First-principles data

Sc$_{3}$InAlN$_{5}$ (space group #44); LDA; m$_{h}$* (harmonic average over directions) 0.467 m_e
LiCuGa2Se2S2 (space group C2); rev-vdW-DF2; m$_{h}$* (harmonic average over directions) 0.416 m_e; Γ-point frequency of the computational cell's topmost phonon branch 403.0 1/cm; energy of mixing ΔE$_{mix}$ (reference states: LiCuGa$_{2}$Se$_{4}$ and LiCuGa$_{2}$S$_{4}$, both in space group I$\bar{4}$) 5.592 meV per atom
LiH3O2 (space group C2/m); r2SCAN-L; m$_{h}$* (harmonic average over directions) 3.498 m_e
C$_{9}$H$_{5}$N (space group #2), (001)-plane biaxial strain: -0.75%; r2SCAN+rVV10; m$_{h}$* (harmonic average over directions) 3.513 m_e; strain energy E$_{s}$ 0.085 meV per atom; average in-plane stress (tensile positive) -0.177 GPa
Li5CuO4 (space group C2/m); PBEsol (remark: doubtful); m$_{h}$* (harmonic average over directions) 3.135 m_e
Cs2CaTeS (space group Ima2); r2SCAN; m$_{h}$* (harmonic average over directions) 1.181 m_e; Γ-point frequency of the computational cell's topmost phonon branch 289.8 1/cm
CdIn4P4Se (space group R3m); PBEsol; m$_{h}$* (harmonic average over directions) 0.118 m_e; VRH shear modulus G 28.13 GPa; polycrystalline Young's modulus (Hill) 73.53 GPa; C11 107.7 GPa; C12 43.88 GPa
C$_{10}$H$_{8}$Cl$_{2}$F$_{2}$N$_{2}$Pt (space group #2), at a pressure of 1.5 GPa; optPBE-vdW (remark: doubtful); m$_{h}$* (harmonic average over directions) 6.992 m_e
CdHg$_{2}$SeTe$_{2}$ (space group #5); r2SCAN; m$_{h}$* (harmonic average over directions) 1.784 m_e
YIn$_{2}$GaN$_{4}$ (space group #25); PBEsol (remark: doubtful); m$_{h}$* (harmonic average over directions) 1.334 m_e
K$_{2}$TlPO$_{4}$ (space group #121); PBEsol (remark: doubtful); m$_{h}$* (harmonic average over directions) 4.252 m_e
Y$_{3}$Al$_{2}$InN$_{6}$ (space group #12); TM; m$_{h}$* (harmonic average over directions) 0.600 m_e
CsRbNa4Cu2S4 (space group Cmmm); r2SCAN; m$_{h}$* (harmonic average over directions) 1.707 m_e; Γ-point frequency of the computational cell's topmost phonon branch 426.6 1/cm
PoBiBr (space group #156), +2% uniaxial strain parallel to [11$\bar{2}$0]; optB88-vdW; m$_{h}$* (harmonic average over directions) 0.518 m_e; strain energy E$_{s}$ 1.541 meV per atom; uniaxial normal stress (compression negative) 0.660 GPa
Ga$_{5}$AlP$_{2}$Sb$_{4}$ (space group #5), (001)-plane biaxial strain: -2.4%; r2SCAN; m$_{h}$* (harmonic average over directions) 0.153 m_e; strain energy E$_{s}$ 10.66 meV per atom; average in-plane stress (tensile positive) -2.814 GPa
tellurium(I) iodide (space group #2); r2SCAN+SOC; m$_{h}$* (harmonic average over directions) 0.967 m_e
C$_{10}$H$_{12}$N$_{2}$ (space group #14), at a pressure of 2 GPa; rVV10; m$_{h}$* (harmonic average over directions) 1.565 m_e
FrCuO$_{2}$ (space group #63); r2SCAN+D4 (remark: doubtful); m$_{h}$* (harmonic average over directions) 3.285 m_e
CaCdNH (space group P63mc); MS-B86bl; m$_{h}$* (harmonic average over directions) 0.905 m_e
Tl3CO3F (space group P63/m); SG4; m$_{h}$* (harmonic average over directions) 2.092 m_e
15R-carborundum (space group #160), +1.6% axial strain along [1$\bar{1}$00] at fixed cross-section; GFN1-xTB (tight binding); m$_{h}$* (harmonic average over directions) 1.064 m_e; strain energy E$_{s}$ 3.527 meV per atom; uniaxial normal stress (compression negative) 6.190 GPa [expt.: unstrained SiC (α, hexagonal, P63mc): hole mass = 1 m_e]
SrSi$_{4}$O$_{9}$ (space group #5); AM05 (remark: doubtful); m$_{h}$* (harmonic average over directions) 2.204 m_e
CaGeF$_{6}$ (space group #225); PBEsol (remark: doubtful); m$_{h}$* (harmonic average over directions) 4.454 m_e
Pb$_{2}$CdSn$_{3}$S$_{6}$ (space group #12); LDA (remark: doubtful: the gap is so narrow that the bands may be inverted); m$_{h}$* (harmonic average over directions) 0.154 m_e
MgCdGe$_{2}$As$_{4}$ (space group #1); PBEsol (remark: doubtful: the gap is so narrow that the bands may be inverted); m$_{h}$* (harmonic average over directions) 0.051 m_e
Ga$_{7}$P$_{5}$As$_{2}$ (space group #160); LDA; m$_{h}$* (harmonic average over directions) 0.197 m_e
PbCd$_{3}$SeTe$_{3}$ (space group #25); GLLB-SC (remark: doubtful); m$_{h}$* (harmonic average over directions) 0.998 m_e
Sr$_{2}$S$_{3}$ (space group #2); HSE06 (remark: doubtful); m$_{h}$* (harmonic average over directions) 1.023 m_e
RbKAuP (space group P21/m); PBEsol; m$_{h}$* (harmonic average over directions) 1.363 m_e; VRH shear modulus G 10.18 GPa; polycrystalline Young's modulus (Hill) 26.62 GPa; Poisson's ratio (Voigt–Reuss–Hill average) 0.308; longitudinal wave velocity of the polycrystalline aggregate 2.683 km s⁻¹; S-wave velocity of the polycrystalline material 1.413 km s⁻¹
Mg2CdZnSe4 (space group P-4m2); PBEsol; m$_{h}$* (harmonic average over directions) 0.347 m_e; VRH shear modulus G 17.18 GPa; polycrystalline Young's modulus (Hill) 46.45 GPa; C11 81.39 GPa; C12 29.74 GPa
BaNiF6 (space group R-3m); LDA; m$_{h}$* (harmonic average over directions) 4.517 m_e
RbLi2F3 (space group Immm, #71); AM05 (remark: doubtful: it relaxed to a cell whose proportions differ from the given one's by over 8%); m$_{h}$* (harmonic average over directions) 2.181 m_e; VRH shear modulus G 15.92 GPa; polycrystalline Young's modulus (Hill) 42.54 GPa; Poisson's ratio (Voigt–Reuss–Hill average) 0.336